| compound | symmetry | case | functional | remark | result |
|---|---|---|---|---|---|
| monoclinic RbEuP4O12 | P21/c, monoclinic | - | r2SCAN | - | ratio of bulk modulus to shear modulus 1.69; longitudinal wave speed cL 5.27 km/s; transverse acoustic velocity 3.03 km/s; Debye sound velocity vD 3.37 km/s; Debye temperature TD 418 K; amorphous limit of the lattice thermal conductivity 1.1 W/(m·K) |
| cubic Sc12Co6Pt | Im-3, cubic | - | r2SCAN | - | number of interstitial electrons per formula unit 1.17 |
| zircon-type NdPO4 | - | (310) facet | r2SCAN+rVV10 | - | surface energy 1.05 J m⁻² |
| C2H2BClF3N | P-1 | at 1.5 GPa | HSE06+D3(BJ) | doubtful | directionally averaged hole effective mass (harmonic mean) 4.375 mₑ |
| cubic WSe3 | Pm-3m, cubic | (001)-plane biaxial strain: +2.4% | GFN1-xTB (tight binding) | - | lowest Γ-point phonon frequency excluding acoustic modes (imaginary reported as negative) -76.15 1/cm |
| Zr4Ti2C3Sb3 | C2/c | - | r2SCAN | - | mean Bader charge on zirconium atoms 1.64 e; mean Bader charge on titanium atoms 1.51 e; mean Bader charge on carbon atoms -2.17 e; mean Bader charge on antimony atoms -1.03 e |
| BaAg2Sn2 | I4/mmm | - | r2SCAN | - | reflectance at 450 nm 40 %; reflectance at 550 nm 68 %; reflectance at 633 nm 73 %; reflectance at 650 nm 73 % |
| cubic Ru3OsSi4 | Im-3m, cubic | - | r2SCAN | - | formation enthalpy -0.57 eV atom⁻¹ |
| monoclinic Ag2SiSe3 | Cc, monoclinic | - | r2SCAN+SOC | - | undoped conductivity σ divided by scattering time τ at 900 K 0.0010 ×10¹⁸ per Ω m s |
| monoclinic La6As5P | C2/m, monoclinic | - | r2SCAN+rVV10 | - | elastic shear modulus 45.3 GPa; Young's modulus E 113 GPa; Poisson's ratio (μ) 0.24; density ρ 5.88 g/cc; bulk modulus 72.8 GPa; A^U 0.74 |
| Ti2C | R-3m | - | r2SCAN | - | formation enthalpy -0.73 eV atom⁻¹ |
| cubic Ba2AlNpS6 | Fm-3m, cubic | - | r2SCAN | - | Js 0.095 T; Fermi-level spin polarization 100 % |